Computed values

phonons alone in r2SCAN, at 300 K run on TiAg7Cd3Al3B4 [P3m1], spin-orbit: if heavy finished: r2SCAN electron-phonon resistivity at 300 K, SOC-corrected where applicable = 16.16 uOhm cm, r2SCAN electron mean free path at 300 K, including any spin-orbit correction = 12.2 nm